First-principles data

B2 HoHg(110)/B1 MgO(100) stack, lattice match 2 / r²SCAN+rVV10 (remark: this method failed a lab check: work of separation) / work of separation 0.904 J/m²
hexagonal Cd(0001)/polar orthorhombic ZrO₂(210) stack / r²SCAN+rVV10 (remark: this method failed a lab check: work of separation) / work of separation 0.69 J/m²
cation-ordered rock-salt Li₃NbO₄(100)/cubic ZrOS(100) stack / r²SCAN+rVV10 / work of separation 1.49 J/m² / shortest distance across 1.95 Å / interface dipole -0.21 eV
tetragonal RbN₃(112)/tetragonal KN₃(112) stack / r²SCAN+rVV10 / work of separation 0.577 J/m² / shortest distance across 2.89 Å / interface dipole -0.100 eV
cubic Ba₃SnO(100)/orthorhombic Y₃Ge₅(001) stack / r²SCAN+rVV10 / work of separation 1.35 J/m² / shortest distance across 3.16 Å / contact potential -1.79 eV
Fm-3m Au(100) on R-3c Al2O3(0001), fit 4 / r²SCAN+rVV10 (remark: this method failed a lab check: work of separation) / work of separation 0.987 J/m²
hexagonal NbN(101̄0)/hexagonal AuSn(101̄0) stack / r²SCAN+rVV10 / work of separation 0.879 J/m² / shortest distance across 2.22 Å / contact potential 1.18 eV
orthorhombic CdP₂(100)/cubic HfO₂(110) stack / r²SCAN+rVV10 / work of separation 0.997 J/m² / shortest distance across 2.22 Å / interface dipole 1.09 eV
R-3m Sb(0001) on P63mc BeO(10-10) / r²SCAN+rVV10 (remark: this method failed a lab check: work of separation) / work of separation 0.312 J/m²
cubic RuTe₂(110)/monoclinic HfS₃(001) stack / r²SCAN+rVV10 / work of separation 0.28 J/m² / shortest distance across 3.40 Å / interface dipole -0.02 eV
cubic LiBr(100)/tetragonal Tb₂O₂Te(102) stack / r²SCAN+rVV10 / work of separation 0.679 J/m² / shortest distance across 1.86 Å / interface dipole -0.0774 eV
tetragonal Ba₂PbO₄(110)/cubic Si(110) stack, lattice match 2 / r²SCAN+rVV10 / work of separation 2.44 J/m² / shortest distance across 1.61 Å / interface dipole -0.815 eV